Computed values

## BaCaTiF7 [P21/c]
r²SCAN+U results
energy above hull: 25 meV/atom
density: 4.10 g/cm³

## MnNa2Se3 [C2/m]
r²SCAN results
volume: 22.0 Å³/atom

## K6NiBr8 [Fm-3m]
r²SCAN+U+rVV10 results
mean electron mass: 6.70 m_e

## As2Sr2Zn [Cmc2_1]
r²SCAN+SOC results
remark: The undoped crystal's own electrons and holes change the coefficient by 10 μV/K or more up to 10¹⁸ per cm³ at 900 K, and the second set's often at heavier doping and lower temperature too. Those values hang on the gap, and on giving electrons and holes the same relaxation time. r2SCAN usually makes a gap too narrow. HSE06 gives these bands a gap of 1.12 eV
undoped Seebeck coefficient (a, 600 K): -58 μV/K
undoped Seebeck coefficient (a, 900 K): -124 μV/K
undoped Seebeck coefficient (b, 600 K): -437 μV/K
undoped Seebeck coefficient (b, 900 K): -222 μV/K
undoped Seebeck coefficient (c, 600 K): -608 μV/K
undoped Seebeck coefficient (c, 900 K): -395 μV/K

## BrCrSe [C2/m], ferromagnetic alignment
HSE12 results
net moment: 1.00 μB/atom

## bilayer with MgBr2 on top of MoTe2
r²SCAN+rVV10 with HSE06 band edges results
electron barrier from the lower sheet into the upper: 1.51 eV

## Cs4CuGaTe4 [P-42m]
r²SCAN+rVV10 results
computed band gap: 1.44 eV

## Mo2S4Se2W [P3m1]
HSE06+D3(BJ) results
remark: doubtful: it includes the strain energy of another functional's geometry
energy of formation: -0.88 eV/atom

## BeFeRb2Te4Zn [C2/c]
r²SCAN+rVV10 results
volume: 30.4 Å³/atom

## AgBi5Sr8 [I-4]
r²SCAN+rVV10 results
mean Bader charge (Sr): 1.36 e
mean Bader charge (Ag): -1.02 e
mean Bader charge (Bi): -1.97 e

## Rh2P (111) deposited on HfSe2 (0001)
r²SCAN+rVV10 results
shortest distance across: 2.52 Å
interface dipole: -0.390 eV

## F2O4Pb2Se [C2/c], holes
HSE06+SOC results
Seebeck coefficient at 900 K (doping 1e+18 per cm³): 688 μV/K
Seebeck coefficient at 900 K (doping 1e+19 per cm³): 490 μV/K
Seebeck coefficient at 900 K (doping 1e+20 per cm³): 291 μV/K
Seebeck coefficient at 900 K (doping 1e+21 per cm³): 101 μV/K

## Cs3Se6Sr2U [C2/m], calculated at 600 K
r²SCAN+rVV10 results
lattice thermal conductivity within one 100 nm grain (a): 0.64 W/(m K)
lattice thermal conductivity within one 100 nm grain (b): 0.61 W/(m K)
lattice thermal conductivity within one 100 nm grain (c): 0.54 W/(m K)

## S8Tl4UY3 [R-3m]
r²SCAN+rVV10 results
electrons per atom (filled shells, Tl 6s): 1.9
band centre from the valence band top (filled shells, Tl 6s): -5.81 eV
electrons per atom (filled shells, Tl 6p): 0.9
electrons per atom (filled shells, Y 4d): 1.7
electrons per atom (filled shells, U 6d): 2.0
electrons per atom (filled shells, U 5f): 3.1

## CrIr2Ni [Pmmm]
r²SCAN results
site moments (Ir): 0.19 μB

## C6Hf2Mo3V [P3m1], lattice parameters set to Hf2Ta3VC6 values
SG4 results
density of states within about 0.4 eV of the Fermi level: 0.469 states/eV per atom